Computed values

Measurements on Be2SiO4 (R-3) find a density of 2.96 g/cm³ (phenacite, from X-ray cell). Calculations on Be2SiO4 (space group R-3) with r²SCAN+rVV10 yield a ρ_calc of 2.98 g cm⁻³, a decomposition energy (negative if stable) of -19 meV atom⁻¹ and a cohesive energy (E_coh) of 6.48 eV per atom.

Calculations on L12 InAg3 (biaxial ε∥ = -1.5%, (001) plane) with GGA-PBEsol (remark: doubtful: the k-mesh, or the interpolation on it, may be too coarse) yield an energy difference ΔE with respect to the unstrained lattice of -0.860 meV atom⁻¹ and a direction-averaged in-plane stress σip (positive for tension) of -0.380 GPa.

Calculations on AuSr2As (space group P21/m, #11) with the RPA on formation and cohesion (on PBEsol's orbitals) yield a RPA cohesive energy of 3.32 eV per atom.

With r²SCAN, we obtain for Yb2BaAs2 (space group P-3m1, #164) a ρ_calc of 6.52 g cm⁻³, a decomposition energy (negative if stable) of 27 meV atom⁻¹, a cohesive energy (E_coh) of 3.73 eV per atom and a density of states at the Fermi level of 0.92 per eV per atom.

Calculations on V2BaAs2 (space group I4/mmm, #139) with r²SCAN yield a ρ_calc of 5.81 g cm⁻³, a decomposition energy (negative if stable) of -9 meV atom⁻¹, a cohesive energy (E_coh) of 4.30 eV per atom and a density of states at the Fermi level of 0.42 per eV per atom.

Calculations on Ni4Mo5As4 (space group I4/m, #87) (spin-unpolarized) with GGA-PBE yield a ρ_calc of 9.28 g cm⁻³, a cohesive energy (E_coh) of 4.96 eV per atom and a density of states at the Fermi level of 0.86 per eV per atom.

Calculations on KScV3O5 (space group Pm) with r²SCAN+U yield a ρ_calc of 4.59 g cm⁻³.

With r²SCAN+D4, we obtain for W2Se3S (space group P-6m2, #187) a formation energy of -0.67 eV per atom.

With r²SCAN+D4, we obtain for VLaON2 (space group Pc, #7) a net magnetization of 0.00 μB per atom.

Calculations on UBe4N4 (space group I4/m, #87) with r²SCAN yield a ρ_calc of 7.20 g cm⁻³, a decomposition energy (negative if stable) of 114 meV atom⁻¹ and a cohesive energy (E_coh) of 5.63 eV per atom.

With r²SCAN, we obtain for BeZn7Si4O16 (space group P2, #3) a volume per atom of 10.9 A^3/atom.

Calculations on Ni6LiSi4 (space group P-6m2, #187) with r²SCAN yield a ρ(300 K) for 8 nm × 8 nm wire from r2SCAN of 33.1 uOhm cm.

Calculations on GaRbO2 (space group R-3m, #166) with r²SCAN yield a volume per atom of 13.1 A^3/atom.

Calculations on AuCoY2 (space group Fm-3m, #225) with GGA-PBE yield a formation energy of -0.45 eV per atom.

Calculations on Mg3B2C4N4 (space group C2/m, #12) with r²SCAN+rVV10 yield a net magnetization of 0.00 μB per atom.

With GGA-PBEsol, we obtain for breithauptite (NiSb) (space group P63/mmc) an ab-plane electron-phonon resistivity at 300 K of 8.170 uOhm cm, a c-axis electron-phonon resistivity at 300 K of 10.64 uOhm cm, a λ of 0.291 and a conduction-electron mean free path at 300 K of 11.90 nm.